DFT results

formula  symmetry  theory  imaginary part of the interband dielectric function at 0.5 eV  imaginary part of the interband dielectric function at 0.75 eV  imaginary part of the interband dielectric function at 1 eV  imaginary part of the interband dielectric function at 1.25 eV  imaginary part of the interband dielectric function at 1.5 eV  imaginary part of the interband dielectric function at 2 eV
Ag₂Au₆Sb  Cmmm  r2SCAN  94  82  58  39  24  10